According to r2SCAN shifted to the HSE06 gap, AgF (P63/mcm) has an index of refraction at 589 nm for light polarized perpendicular to the c-axis of 2.69 and a refractive index for 589 nm light polarised parallel to the c-axis of 2.13. Experiment gives AgF (Fm-3m) a refractive index of 1.8 (at 589 nm).

According to r2SCAN shifted to the HSE06 gap+SOC, BiCuPtSe3 (#19) has a refractive index along the a axis at 589 nm of 4.19, a b-axis refractive index at 589 nm of 4.12 and a refractive index for 589 nm light polarised parallel to the c-axis of 4.25.

At the r2SCAN+rVV10 shifted to the HSE06 gap level, CuSbS2 (Pnma) shows a refractive index along the a axis at 589 nm of 4.65, a b-axis refractive index at 589 nm of 4.89 and a refractive index for 589 nm light polarised parallel to the c-axis of 4.12.

At the r2SCAN+rVV10 shifted to the HSE06 gap level, CrB6H16 (#2) shows a real part of the refractive index at 589 nm with the electric field 28° off the b axis of 1.69, a 589 nm refractive index along an indicatrix axis inclined at 25° to a of 1.74 and a RI at 589 nm (26° from the c axis) of 1.77.

At the r2SCAN+U shifted to the HSE06 gap level, SrNi2F6 (P-31m) shows an index of refraction at 589 nm for light polarized perpendicular to the c-axis of 1.49 and a refractive index for 589 nm light polarised parallel to the c-axis of 1.48.

At the r2SCAN+rVV10 shifted to the HSE06 gap level, Tl2BiPuSe4 (P2/m) shows a 589 nm refractive index along an indicatrix axis inclined at 51° to a of 4.02, a RI at 589 nm (33° from the c axis) of 4.10 and a b-axis refractive index at 589 nm of 4.15.

According to r2SCAN+rVV10 shifted to the HSE06 gap, C36H29N3O8 (#1) has a RI at 589 nm (33° from the c axis) of 1.56, a 589 nm refractive index along an indicatrix axis inclined at 29° to a of 2.02 and a real part of the refractive index at 589 nm with the electric field 56° off the b axis of 2.14.

According to r2SCAN shifted to the HSE06 gap, LuCoH3 (#63) has a refractive index along the a axis at 589 nm of 6.26, a b-axis refractive index at 589 nm of 4.48 and a refractive index for 589 nm light polarised parallel to the c-axis of 4.23.

According to r2SCAN+rVV10 shifted to the HSE06 gap, KNaTiBr6 (#149) has an index of refraction at 589 nm for light polarized perpendicular to the c-axis of 2.10 and a refractive index for 589 nm light polarised parallel to the c-axis of 2.14.

At the r2SCAN shifted to the HSE06 gap level, WSb2O6 (#4) shows a b-axis refractive index at 589 nm of 2.28, a 589 nm refractive index along an indicatrix axis inclined at 26° to a of 2.41 and a RI at 589 nm (19° from the c axis) of 2.56. Measurements on WSb2O6 (tungstibite, P21212) find a refractive index of 2.4 (single crystal, at 589 nm, middle principal value).

At the r2SCAN+U shifted to the HSE06 gap level, Na2CrCl2F2 (#2) shows a real part of the refractive index at 589 nm with the electric field 29° off the b axis of 1.54, a RI at 589 nm (51° from the c axis) of 1.60 and a 589 nm refractive index along an indicatrix axis inclined at 36° to a of 1.62.

According to r2SCAN shifted to the HSE06 gap+SOC, Rb2TlBiO4 (I-4) has an index of refraction at 589 nm for light polarized perpendicular to the c-axis of 3.00 and a refractive index for 589 nm light polarised parallel to the c-axis of 2.89.

At the r2SCAN shifted to the HSE06 gap level, Li6NpO6 (#166) shows an index of refraction at 589 nm for light polarized perpendicular to the c-axis of 1.83 and a refractive index for 589 nm light polarised parallel to the c-axis of 1.76.

At the r2SCAN shifted to the HSE06 gap level, Cu5O4(PO4)2 (#2) shows a 589 nm refractive index along an indicatrix axis inclined at 20° to a of 3.08, a RI at 589 nm (29° from the c axis) of 3.59 and a real part of the refractive index at 589 nm with the electric field 41° off the b axis of 4.58.

At the r2SCAN+U shifted to the HSE06 gap level, NaCo2InF8 (#65) shows a refractive index along the a axis at 589 nm of 1.50, a b-axis refractive index at 589 nm of 1.49 and a refractive index for 589 nm light polarised parallel to the c-axis of 1.52.

At the r2SCAN+rVV10 shifted to the HSE06 gap level, C8H12Cl2N4Zn (P-1) shows a 589 nm refractive index along an indicatrix axis inclined at 35° to a of 1.61, a real part of the refractive index at 589 nm with the electric field 28° off the b axis of 1.81 and a RI at 589 nm (40° from the c axis) of 1.89.